Computed values

formula; symmetry; system; method; result
L12 Fe3Ga; Pm-3m; (110) surface, ending in half a plane of Fe over FeGa; r2SCAN meta-GGA; surface relaxation Δz of the outer Fe atoms (relative to the slab center, outward positive) -0.19 angstrom
PPd₅Sn(112); No. 123; 2 Pd termination above PdSnP; r2SCAN meta-GGA; surface relaxation Δz of the outer Pd atoms (relative to the slab center, outward positive) -0.10 angstrom
BPd₂(010); No. 58; Pd termination above B; r2SCAN meta-GGA; surface relaxation Δz of the outer Pd atoms (relative to the slab center, outward positive) -0.21 angstrom
Cl₃NNd₂(010); No. 60; 0.5 Cl (out of NCl) termination above Nd, Cl, NCl₀.₅ (out of NCl) and Cl; r2SCAN meta-GGA; surface relaxation Δz of the outer Cl atoms (relative to the slab center, outward positive) -0.20 angstrom
HfMn₆Sn₆(0001); No. 191; half a plane of Sn termination above Sn; r2SCAN meta-GGA; surface relaxation Δz of the outer Sn atoms (relative to the slab center, outward positive) 0.05 angstrom
N₂SrZr(10-17); No. 166; half a plane of Sr termination above N; r2SCAN meta-GGA; surface relaxation Δz of the outer Sr atoms (relative to the slab center, outward positive) 0.10 angstrom
CaSb₂(10-2); No. 11; Sb termination above Sb and Ca; r2SCAN+rVV10; surface relaxation Δz of the outer Sb atoms (relative to the slab center, outward positive) 0.13 angstrom
MgPtSi; Pnma; (100) surface, ending in half a plane of Mg over half a plane of Mg and Pt; r2SCAN meta-GGA; surface relaxation Δz of the outer Mg atoms (relative to the slab center, outward positive) -0.33 angstrom
Nb2MoRh; P4/mmm; (101) surface, ending in half a plane of Mo over Nb; r2SCAN meta-GGA; surface relaxation Δz of the outer Mo atoms (relative to the slab center, outward positive) -0.21 angstrom
wurtzite-derived Mg2SbN3; Cmc21; (110) surface, ending in MgSbN2 over MgN; r2SCAN meta-GGA; "surface relaxation Δz of the outer Sb atoms (relative to the slab center, outward positive) -0.18 angstrom; surface relaxation Δz of the outer Mg atoms (relative to the slab center, outward positive) -0.11 angstrom; surface relaxation Δz of the outer N atoms (relative to the slab center, outward positive) -0.03 angstrom"
double perovskite MgO₆Pb₂Te(111); No. 225; half a plane of Mg termination above PbO₃; r2SCAN meta-GGA; surface relaxation Δz of the outer Mg atoms (relative to the slab center, outward positive) -0.60 angstrom
Ta2Ge; Pnma; (210) surface, ending in Ge over Ta; r2SCAN meta-GGA; surface relaxation Δz of the outer Ge atoms (relative to the slab center, outward positive) 0.11 angstrom
CsCl-type GaRh(111); -; half a plane of Ga termination above Rh; r2SCAN meta-GGA; surface relaxation Δz of the outer Ga atoms (relative to the slab center, outward positive) -0.18 angstrom
AgLaMg₁₁(001); No. 12; half a plane of MgAg termination above 2 Mg; r2SCAN meta-GGA; "surface relaxation Δz of the outer Mg atoms (relative to the slab center, outward positive) 0.00 angstrom; surface relaxation Δz of the outer Ag atoms (relative to the slab center, outward positive) -0.55 angstrom"
BiGeS₅Sr₂(010); No. 36; S termination above Bi; r2SCAN+rVV10; surface relaxation Δz of the outer S atoms (relative to the slab center, outward positive) -0.15 angstrom
delta-NiIn; Pm-3m; (111) surface, ending in half a plane of Ni over In; r2SCAN meta-GGA; surface relaxation Δz of the outer Ni atoms (relative to the slab center, outward positive) -0.44 angstrom
ternary skutterudite Ge₃Rh₂Se₃(10-11); -; half a plane of Ge₂Se₂ termination above GeSe₂, Ge, 4 Rh, Ge, GeSe₂, Ge₂Se₂ and GeSe₂; r2SCAN meta-GGA; "surface relaxation Δz of the outer Se atoms (relative to the slab center, outward positive) -0.03 angstrom; surface relaxation Δz of the outer Ge atoms (relative to the slab center, outward positive) -0.06 angstrom"
ruarsite (RuAsS); P21/c; (001) surface, ending in As over S; r2SCAN meta-GGA; surface relaxation Δz of the outer As atoms (relative to the slab center, outward positive) -0.24 angstrom
MnTa₄W(001); No. 123; half a plane of Mn termination above Ta; r2SCAN meta-GGA; surface relaxation Δz of the outer Mn atoms (relative to the slab center, outward positive) -0.34 angstrom
BaMg₂Sb₂(103); No. 139; Mg termination above Sb; r2SCAN+rVV10; surface relaxation Δz of the outer Mg atoms (relative to the slab center, outward positive) -0.07 angstrom
Ti2Ir; I4/mmm; (101) surface, ending in Ti over Ir; r2SCAN meta-GGA; surface relaxation Δz of the outer Ti atoms (relative to the slab center, outward positive) -0.05 angstrom
MgPt₂Zr(111); No. 225; half a plane of Mg termination above Pt; r2SCAN meta-GGA; surface relaxation Δz of the outer Mg atoms (relative to the slab center, outward positive) -0.12 angstrom
Ca2ZnAsN; P21/m; (100) surface, ending in CaN over Ca; r2SCAN meta-GGA; "surface relaxation Δz of the outer Ca atoms (relative to the slab center, outward positive) -0.07 angstrom; surface relaxation Δz of the outer N atoms (relative to the slab center, outward positive) -0.05 angstrom"
Cd₂O₄Si(111); No. 70; Cd termination above O; r2SCAN meta-GGA; surface relaxation Δz of the outer Cd atoms (relative to the slab center, outward positive) -0.32 angstrom
CuFeO₆Y₂(11-3); No. 14; O termination above 3 O; r2SCAN+U; surface relaxation Δz of the outer O atoms (relative to the slab center, outward positive) -0.13 angstrom
orthorhombic AgGaS₂(010); -; S termination above AgGa; r2SCAN meta-GGA; surface relaxation Δz of the outer S atoms (relative to the slab center, outward positive) 0.32 angstrom
Fe₅K₁₇O₁₆(010); No. 8; K termination above K and O; r2SCAN+U; surface relaxation Δz of the outer K atoms (relative to the slab center, outward positive) -0.22 angstrom
MgCd; Pmma; (001) surface, ending in Mg over Cd; r2SCAN meta-GGA; surface relaxation Δz of the outer Mg atoms (relative to the slab center, outward positive) -0.20 angstrom
Bi₂CoTm₆(10-10); No. 189; Tm termination above Bi; r2SCAN+rVV10; surface relaxation Δz of the outer Tm atoms (relative to the slab center, outward positive) -0.25 angstrom
CrB-type VB; Cmcm; (110) surface, ending in V over B; r2SCAN meta-GGA; surface relaxation Δz of the outer V atoms (relative to the slab center, outward positive) -0.19 angstrom
BeMgTe₂(102); No. 122; Te termination above Mg₂Be₂Te₂; r2SCAN+rVV10; surface relaxation Δz of the outer Te atoms (relative to the slab center, outward positive) 0.14 angstrom
AgF₁₂Sb₂(100); No. 2; F termination above 2 F; r2SCAN+rVV10; surface relaxation Δz of the outer F atoms (relative to the slab center, outward positive) 0.04 angstrom